compound, symmetry, case, functional, result, lab value
diamond cubic Si, Fd-3m, at 2 GPa, DFT (PBEsol), mean Grüneisen parameter at 300 K 0.297; heat capacity at constant pressure at 300 K 19.79 J/(mol K); entropy at 298.15 K 19.50 J/(mol K), "Si (Fd-3m) at ambient pressure: Grüneisen parameter 0.44 (298 K, heat capacity taken from Debye model, expansion and bulk modulus); Si (cubic, Fd-3m) at ambient pressure: standard entropy 4.5 cal/(mol K); Si (diamond, Fd-3m) at ambient pressure: heat capacity 19.789 J/(mol K) (298 K)"
ordered Mg0.5Cd0.5Te, Cm, -, DFT (PBEsol), mean linear thermal expansion coefficient at 300 K 2.990 10⁻⁶/K; mean Grüneisen parameter at 300 K 0.295; heat capacity at constant pressure at 300 K 47.88 J/(mol K); entropy at 298.15 K 87.20 J/(mol K), -
Os3 Ru1 Si4, Im-3m, -, DFT (PBEsol), mean linear thermal expansion coefficient at 300 K 7.240 10⁻⁶/K; mean Grüneisen parameter at 300 K 2.281; heat capacity at constant pressure at 300 K 180.00 J/(mol K); entropy at 298.15 K 201.84 J/(mol K), -
NiCuAl, P3m1, -, PET-OMAD-S (machine-learned potential), entropy at 298.15 K 86.13 J/(mol K), -
ScNi, Pm-3m, at 12 GPa, DFT (PBEsol), mean linear thermal expansion coefficient at 300 K 7.695 10⁻⁶/K; mean Grüneisen parameter at 300 K 1.360; heat capacity at constant pressure at 300 K 47.78 J/(mol K); entropy at 298.15 K 63.18 J/(mol K), -
ordered Ba0.25Sr0.75O, Pm-3m, -, DFT (LDA), mean linear thermal expansion coefficient at 300 K 12.40 10⁻⁶/K; mean Grüneisen parameter at 300 K 1.688; heat capacity at constant pressure at 300 K 46.30 J/(mol K); entropy at 298.15 K 59.92 J/(mol K), -
SrPtSb-type BaPtAs, -, -, "r²SCAN+rVV10, harmonic", ratio of the lowest phonon gap's upper edge to its lower (1 if there is no gap) by r2SCAN 1.53; zero-point energy by r2SCAN 19.2 meV per atom; vibrational entropy at 298 K by r2SCAN 137.4 J/(mol K); harmonic heat capacity at 298 K by r2SCAN 72.9 J/(mol K), -
Ba2 O9 Si3 Sr1, P-1, -, "a learned potential, quasi-harmonic to first order, at constant pressure, on a structure that the potential relaxed and DFT didn't", heat capacity at constant pressure at 300 K by a learned potential 262 J/(mol K), -
La1 O7 Si2 Y1, C2, -, "PET-MAD, quasi-harmonic to first order, at constant pressure (on a structure that the potential relaxed and DFT didn't)", heat capacity at constant pressure at 300 K by a learned potential 195 J/(mol K), -
Er3 Sc1, Pm-3m, -, "PBEsol, quasi-harmonic to first order, at constant pressure, with the electrons' part, if any", heat capacity at constant pressure at 300 K by PBEsol 102.8 J/(mol K), -
Ga1 Ge1 Na3 O5, Pna21, -, "a learned potential, harmonic, at constant volume, on a structure that the potential relaxed and DFT didn't", harmonic heat capacity at 298 K by a learned potential 193 J/(mol K), -
thulium hydroxide (Tm(OH)3), P1, -, "r²SCAN, harmonic", ratio of the lowest phonon gap's upper edge to its lower (1 if there is no gap) by r2SCAN 1.03; zero-point energy by r2SCAN 165.1 meV per atom; vibrational entropy at 298 K by r2SCAN 109.2 J/(mol K), -